## In8Rh8RuNi7Mg8 [I-4m2, #119]
r²SCAN results
unit cell volume (Z = 2): 963.8 Å³
volume per atom: 15.06 Å³

## NbZr2HfS8 [Pmm2, #25]
PBEsol results
unit cell volume (12 atoms): 277.8 Å³
volume per atom: 23.15 Å³

## Al2Ga2InP5 [C222, #21]
r²SCAN results
unit-cell volume: 853.3 Å³
number of atoms in the cell: 40

## Ca2BrI3 [P3m1, #156]
SevenNet-l3i5+D3(BJ) (machine-learned potential) results
cell volume V: 224.1 Å³
number of formula units Z: 1

## CsYHgSe3 [Cmcm]
LDA results
volume of the unit cell (Z = 4): 694.8 Å³

## Zn3Fe3Mn2 [Pmmm, #47]
MACE-MPA-0 (machine-learned potential) results
unit cell volume: 102.7 Å³
number of atoms in the cell: 8
volume per atom: 12.84 Å³

## BiY3Te2 [C2/m, #12]
PET-OMAD-S (machine-learned potential) results
cell volume: 343.7 Å³
number of formula units Z: 2

## Zr3AsTe3 [P21/m]
PBEsol results
unit cell volume: 348.6 Å³
number of formula units Z: 2
volume per atom: 24.90 Å³

## Pa2Sn2Se7 [Imm2]
r2SCAN+rVV10 results
volume of the conventional unit cell: 553.1 Å³
number of formula units Z: 2
volume per atom: 25.14 Å³

## InAl2ScN4 [Cmmm, #65]
SevenNet-l3i5 (machine-learned potential) results
unit cell volume (16 atoms): 169.4 Å³

## HoPt3 [Pm-3m]
optB86b-vdW results
cell volume (Z = 1): 67.84 Å³
volume per atom: 16.96 Å³

## InKS2 [C2/c, #15]
LAK results
unit cell volume: 1833 Å³
number of formula units Z: 16

## NiPdPt2Si4 [Pm, #6]
PET-OMat-S (machine-learned potential) results
unit cell volume: 115.9 Å³
number of formula units Z: 1

## InN
PBE+D3(BJ) results
cell volume: 63.01 Å³
number of formula units Z: 2

## Si2C [I41/amd, #141]
r²SCAN results
cell volume (12 atoms): 157.1 Å³
volume per atom: 13.09 Å³

## rhombohedral Bi2Te3 [R-3m, #166]
LDA results
volume of the conventional unit cell (hexagonal axes, Z = 3): 492.0 Å³